| Compound | Space group | Method | Result |
|---|---|---|---|
| spinel Cr2ZnSe4 | - | r²SCAN | cell volume 1169 Å³; number of atoms in the cell 56; volume per atom 20.88 Å³ |
| AgSn | R-3m | GGA-PBEsol | unit cell volume (hexagonal axes) 126.6 Å³; number of formula units Z 3; volume per atom 21.10 Å³ |